Simulation summary

* Hf2MoGa (space group P4/mmm): DFT (r2SCAN) states at Fermi level with spin-orbit coupling 0.45 per eV per atom